DFT results

Task: estimate the PBEsol result for Ga<sub>3</sub>AlN<sub>2</sub>As<sub>2</sub> (space group Cmm2, no. 35).
Answer: unit cell volume (16 atoms) 259.5 Å³

Task: estimate the PET-MAD-S 1.6 (machine-learned potential) result for In<sub>3</sub>Al<sub>2</sub>Sb<sub>3</sub>P<sub>2</sub> (space group C2/m, no. 12).
Answer: cell volume 462.4 Å³ and number of atoms in the cell 20